Calculated properties

Within DFT-r2SCAN, MoP2 (Cmc21) is found to have a percent change in lattice parameter a per 1% change in volume of 0.37, a per cent change in b-axis length for a unit-cell volume change of 1 per cent of 0.27 and a percent expansion of the c axis for 1% volume expansion of 0.36.